Compound  Symmetry  System  Theory  Remark  Result  expt.
tetragonal Ca2MgRh5B2 (calcium magnesium rhodium boride)  P4/mbm  -  r²SCAN  -  reflectivity at 450 nm 47 %; reflectivity at 550 nm 49 %; reflectivity at 633 nm 50 %; reflectivity at 650 nm 51 %  -
tetragonal La2AgAl3Ge4 (lanthanum silver aluminum germanide)  P-4m2  -  r²SCAN  -  N_5d(E_F) of La in states/(eV·La atom) 0.39; N_4f(E_F) of La in states/(eV·La atom) 0.13; N_4d(E_F) of Ag in states/(eV·Ag atom) 0.034; N_3p(E_F) of Al in states/(eV·Al atom) 0.20; N_4s(E_F) of Ge in states/(eV·Ge atom) 0.043; N_4p(E_F) of Ge in states/(eV·Ge atom) 0.21  -
Heusler HfCo2Ga  -  -  HSE12  doubtful  mean atomic volume 14.9 A^3/atom  -
rhombohedral ordered Ba0.8Ca0.2Se  R-3m  -  r2SCAN+rVV10 shifted to the HSE06 gap  -  direct-transition absorption onset at α = 1 × 10⁴ cm⁻¹ 3.11 eV; calculated absorption onset energy minus bandgap 0.39 eV; direct-transition absorption onset at α = 10 × 10⁴ cm⁻¹ 3.27 eV; direct-transition absorption coefficient α(589 nm) 0.00 per μm; theoretical maximum power conversion efficiency of a 0.5 μm thick solar cell from direct absorption 2.9 %  -
trigonal Ag2ZnPtO4 (silver zinc platinum oxide)  P-31m  -  HSE  -  formation energy -0.61 eV/atom  -
orthorhombic Na2GaCrF8 (sodium gallium chromium fluoride)  Cmmm  -  r2SCAN+U  -  ⟨V_Bader⟩(Na) 7.7 Å^3; ⟨V_Bader⟩(Ga) 6.8 Å^3; ⟨V_Bader⟩(Cr) 7.8 Å^3; ⟨V_Bader⟩(F) 14.9 Å^3  -
orthorhombic FeNb2O6 (iron(II) niobate)  Pbcn  -  HSE  -  calculated smallest direct band-gap energy E_g,dir 2.37 eV  band gap 2.08 eV (columbite, Fe2+ to Nb5+ charge transfer)
A15 V3Sb  Pm-3n  -  r²SCAN  -  shear modulus 86.3 GPa; Young modulus 225 GPa; Poisson's ratio σ 0.30; density 7.73 g/cm3; bulk modulus of elasticity 188 GPa; universal anisotropy factor A_U 0.40  -
orthorhombic Hf2Mn2Fe2Si5 (hafnium manganese iron silicide)  Ibam  double counting: fixed, kelvin: 600  PBEsol+DMFT at 600 K with a fixed double counting, paramagnetic  -  DMFT gap in the paramagnetic phase 0.0 eV; mass enhancement m*/m from DFT+DMFT 1.80; linear specific-heat coefficient γ (DMFT, per f.u.) 36.5 mJ/(mol K²); maximum single-axis long-lived local moment of the paramagnetic phase from DMFT 0.87 μB; maximum DMFT instantaneous local moment √⟨m_z²⟩ 2.16 μB  -
tetragonal ScMnRhSi2 (scandium manganese rhodium silicide)  I-4m2  -  r²SCAN  -  mean atoms-in-molecules (AIM) charge on Sc 1.62 e; mean atoms-in-molecules (AIM) charge on Mn 0.50 e; mean atoms-in-molecules (AIM) charge on Rh -1.22 e; mean atoms-in-molecules (AIM) charge on Si -0.45 e  -
orthorhombic Ge2WO7  Immm  -  r2SCAN+rVV10  -  net spin moment 0.00 μB per atom  -
Fr2KYI6  Fm-3m  -  r²SCAN  -  average high-frequency dielectric constant 3.120; n_∞ (orientational average) 1.766; birefringence Δn (n_e − n_o) 0.000  -
fluorite-type LuH2  Fm-3m  -  optPBE-vdW  -  electronic DOS in a window of about ±0.4 eV centered on the Fermi energy 0.199 states/eV per atom; direction-averaged Drude plasma frequency 5.014 eV; ρ × λ (directional average) 14.09 10⁻¹⁶ Ω m²  -
Ge/ZnSe0.9375Te0.0625 on Ge(110)  -  -  HSE06 + spin-orbit coupling  -  valence band offset of Ge with respect to ZnSe0.9375Te0.0625 1.395 eV; calculated band gap E_g of Ge 0.716 eV; calculated band gap E_g of ZnSe0.9375Te0.0625 2.186 eV  -
Zr2Al3C4  P63/mmc  dilute N solute  r²SCAN  -  heat of solution of nitrogen on the carbon sublattice -2.37 eV; enthalpy of solution of N substituting for C at the solubility limit 0.75 eV; ΔV per N-for-C substitution -2.1 Å^3  -
tetragonal Ti2MnNiIr2Ga2  P-4m2  -  r²SCAN  -  Re(ε) at 633 nm 11; ε″(633 nm) 24  -
tetragonal Ca2LuRuO6 (calcium lutetium ruthenium oxide)  P4/mmm  -  GGA-PBEsol  -  mean atomic volume 13.1 A^3/atom  -
cubic ordered AlSb0.125As0.875  F-43m  V_Al defect, 16e site (0.13, 0.13, 0.13)  r2SCAN with HSE06 band edges  further charges may be stable  (3+/+) thermodynamic transition level above the valence band edge 0.33 eV; (3+/+) thermodynamic transition level below the conduction band edge 1.33 eV; (+/-) thermodynamic transition level above the valence band edge 0.75 eV; (+/-) thermodynamic transition level below the conduction band edge 0.91 eV; (-/2-) thermodynamic transition level above the valence band edge 1.04 eV; (-/2-) thermodynamic transition level below the conduction band edge 0.61 eV  -
orthorhombic La3Au4Si4 (lanthanum gold silicide)  Immm  -  r²SCAN  -  shear modulus 55.6 GPa; Young modulus 142 GPa; Poisson's ratio σ 0.27; density 9.20 g/cm3; bulk modulus of elasticity 103 GPa; universal anisotropy factor A_U 0.13  -
tetragonal La-Ag-Sn compound LaAg8Sn4  I4/mcm  -  r²SCAN  -  formation energy -0.13 eV/atom  -
tetragonal ordered PbZr0.75Ti0.25O3  I4mm  -  MPB, on r2SCAN with the gap of HSE06  -  minimum wavelength for anomalous GVD in a waveguide 627 nm  -
YMg (100) [Pm-3m] on a BaSnO3 (100) [Pm-3m] substrate  -  -  r2SCAN+rVV10  -  shortest interatomic distance across the interface 1.88 Å; interface dipole barrier -0.262 eV  -
Tc2O3Br4  C2/m  -  r2SCAN+rVV10  -  mean atomic volume 22.2 A^3/atom  -
monoclinic C13H16N4O5  Cc  -  HSE  -  calculated smallest direct band-gap energy E_g,dir 3.95 eV; calculated band gap including spin-orbit coupling 3.95 eV  -
orthorhombic CsCeF5 (cesium cerium fluoride)  Immm  -  r²SCAN  -  electric field gradient (EFG) V_zz at cesium nuclei 3.61 ×10²¹ V/m²; (V_xx − V_yy)/V_zz at the Cs site 0.77; absolute value of eQV_zz/h at the cesium nucleus 0.299 MHz; highest zero-field quadrupole resonance frequency of the Cs nuclei 0.060 MHz; electric field gradient (EFG) V_zz at cerium nuclei 16.0 ×10²¹ V/m²; (V_xx − V_yy)/V_zz at the Ce site 0.26  -
monoclinic Ir-In compound IrIn  C2/m  -  PET-OMAD-S (machine-learned potential)  -  mean atomic volume 17.9 A^3/atom  -
rhombohedral Ba-Au compound Ba2Au17  R-3m  spin polarization neglected  r²SCAN  -  shear modulus 20.5 GPa; Young modulus 58 GPa  -
non-crystalline Hf-Y-Si-O (cation ratio Hf:Y:Si = 74:15:11)  -  -  r2SCAN+rVV10  a learned potential made the glass  c_v (harmonic, 100 K) 0.127 kJ/(kg K); c_v (harmonic, 150 K) 0.189 kJ/(kg K); c_v (harmonic, 200 K) 0.238 kJ/(kg K); c_v (harmonic, 250 K) 0.275 kJ/(kg K); c_v (harmonic, 300 K) 0.303 kJ/(kg K); c_v (harmonic, 400 K) 0.339 kJ/(kg K)  -
tetragonal CaIrPtSi2 (calcium iridium platinum silicide)  I-4m2  -  r²SCAN  -  shear modulus 86.7 GPa; Young modulus 218 GPa; Poisson's ratio σ 0.26; density 9.58 g/cm3; bulk modulus of elasticity 150 GPa; universal anisotropy factor A_U 0.15  -
rhombohedral Sr-Sc-Zn compound SrSc2Zn9  R-3m  -  r²SCAN  -  Sc 3d electron count per atom (filled states) 2.1; centroid of the occupied Sc 3d PDOS (E_F = 0) -1.44 eV; Zn 3d electron count per atom (filled states) 10; centroid of the occupied Zn 3d PDOS (E_F = 0) -7.50 eV  -
hexagonal Hf-Ni-Pd-Al compound Hf3NiPd2Al3  P-62m  -  r²SCAN  -  Hf 5d electron count per atom (filled states) 3.0; centroid of the occupied Hf 5d PDOS (E_F = 0) -2.67 eV; Ni 3d electron count per atom (filled states) 8.9; centroid of the occupied Ni 3d PDOS (E_F = 0) -2.45 eV; Pd 4d electron count per atom (filled states) 9.1; centroid of the occupied Pd 4d PDOS (E_F = 0) -4.36 eV  -
orthorhombic SrS3 (strontium trisulfide)  Aea2  -  GGA-PBEsol  -  formation energy -1.09 eV/atom  -